First-principles data

With r²SCAN+rVV10 with HSE06 band edges, we obtain for S vacancy in Ge2SeS (P21/m) a (2+/0) charge transition level above the VBM of 0.39 eV and a (2+/0) charge transition level below the CBM of 1.15 eV.
With r²SCAN+rVV10 with HSE06 band edges, we obtain for the H interstitial (H_{i}) in La10Se19 (No. 86) a (+/-) charge transition level above the VBM of 0.76 eV and a (+/-) charge transition level below the CBM of 0.29 eV.
Calculations on a Se vacancy defect (Vac_{Se}) in 2H-WSe2 with HSE yield a (0/-) charge transition level above the VBM of 1.20 eV and a (0/-) charge transition level below the CBM of 0.32 eV.
Calculations on N on O's site in Sr2Zr7O16 (R-3) (site 6c at 0 0 0.43) with HSE (remark: further charges may be stable) yield a (3+/2+) charge transition level above the VBM of 1.63 eV, a (3+/2+) charge transition level below the CBM of 4.04 eV, a (2+/+) charge transition level above the VBM of 1.70 eV, a (2+/+) charge transition level below the CBM of 3.97 eV, a (+/-) charge transition level above the VBM of 2.18 eV and a (+/-) charge transition level below the CBM of 3.49 eV.
Calculations on an O–N defect pair (O_{N}–N_{i}) in wurtzite GaN (No. 186) with HSE (remark: the host may rearrange around O_N–N_i(+1)) yield a (+/0) charge transition level above the VBM of 1.39 eV and a (+/0) charge transition level below the CBM of 1.80 eV.
Calculations on a Ga antisite on the Sr site (Ga_{Sr}) in SrGa2O4 (No. 14) (reduced coordinates (0.22, 0.61, 0.23), position 4e) with HSE yield a (+/0) charge transition level above the VBM of 2.73 eV, a (+/0) charge transition level below the CBM of 1.84 eV, a (0/-) charge transition level above the VBM of 3.09 eV and a (0/-) charge transition level below the CBM of 1.48 eV.
Calculations on a Zn vacancy defect (Vac_{Zn}) in ordered Mg0.25Hg0.25Zn0.5Se (No. 121) with r²SCAN+rVV10 with HSE06 band edges (remark: further charges may be stable) yield a (2+/0) charge transition level above the VBM of 0.30 eV, a (2+/0) charge transition level below the CBM of 1.68 eV, a (-/2-) charge transition level above the VBM of 0.89 eV and a (-/2-) charge transition level below the CBM of 1.09 eV.
With r²SCAN+rVV10 with HSE06 band edges, we obtain for F on Te's site in defect chalcopyrite ZnGa2Te4 (I-4) (remark: further charges may be stable) a (+/-) charge transition level above the VBM of 0.90 eV and a (+/-) charge transition level below the CBM of 0.90 eV.
With r²SCAN+rVV10 with HSE06 band edges, we obtain for a Te antisite on the As site (Te_{As}) in AgAl3As2Te2 (No. 115) a (+/-) charge transition level above the VBM of 1.36 eV and a (+/-) charge transition level below the CBM of 0.17 eV.
Calculations on Cl substituting for S (Cl_{S}) in Zn3P2S8 (No. 118) (Wyckoff 8i, at 0.03 0.24 0.37 in direct coordinates) with r²SCAN with HSE06 band edges (remark: further charges may be stable) yield a (+/-) charge transition level above the VBM of 1.73 eV and a (+/-) charge transition level below the CBM of 1.72 eV.
With HSE, we obtain for O substituting for As (O_{As}) in RbGe3As3 (No. 62) (direct coordinates 0.12 0.25 0.42, Wyckoff symbol 4c) (remark: further charges may be stable) a (+/-) charge transition level above the VBM of 0.69 eV and a (+/-) charge transition level below the CBM of 0.53 eV.
With r²SCAN+rVV10 with HSE06 band edges, we obtain for the Br self-interstitial (Br_{i}) in Rb2(OH)Br (No. 11) a (+/0) charge transition level above the VBM of 1.69 eV, a (+/0) charge transition level below the CBM of 3.36 eV, a (0/-) charge transition level above the VBM of 1.84 eV and a (0/-) charge transition level below the CBM of 3.21 eV.